1. ZnInGaO4 in R3m: r²SCANh magnetic moment per formula unit 0.00 μB
2. cubic Rb2AgPdCl6 in Fm-3m, cubic: r²SCAN+rVV10 (remark: the magnetic order is undecided) total magnetic moment 0.55 μB/formula unit
3. orthorhombic Na2AuSb in Cmcm, orthorhombic: DFT-r2SCAN magnetic moment per formula unit 0.00 μB
4. MgMnSn in F-43m: DFT-r2SCAN net moment per formula unit 0.00 μB
5. orthorhombic Fe2PtPd in Pmmm, orthorhombic: DFT-PBEsol (remark: another spin order may be lower) total spin moment 6.63 μB per formula unit
6. cubic LiLaAu2 in Fm-3m, cubic: DFT-r2SCAN total magnetization per formula unit 0.00 μ_B
7. BiRuO5 in P-1: r²SCAN+rVV10 net magnetic moment 0.03 μB per formula unit
8. cubic ThPt3 in Pm-3m, cubic: DFT-r2SCAN total magnetic moment per formula unit 0.00 μB
9. tetragonal La2TiFeO6 in P4/mmm, tetragonal: SCAN (remark: doubtful; another spin order may be lower) magnetic moment 3.81 μB per formula unit
10. LiScSb in P4/nmm: DFT-r2SCAN magnetic moment 0.00 μB per formula unit
11. rhombohedral CsRbAu2H4 in R-3m, rhombohedral: DFT-r2SCAN net magnetic moment 0.00 μB per formula unit
12. orthorhombic Zr2AlN in Pmmn, orthorhombic: DFT-r2SCAN magnetic moment per formula unit 0.00 μB
13. trigonal MnPtTe2 in P-3m1, trigonal: RPBE (remark: another spin order may be lower) total magnetization per formula unit 3.72 μ_B
14. orthorhombic CuAlSeS in I212121, orthorhombic: DFT-r2SCAN total magnetic moment 0.00 μB/formula unit
15. orthorhombic CoCrN2 in Pna21, orthorhombic: DFT-r2SCAN net magnetic moment 1.0 μB per formula unit
16. orthorhombic Cr4CN3 in Cmmm, orthorhombic: revTPSS (remark: not the ground state) net magnetic moment 7.60 μB/formula unit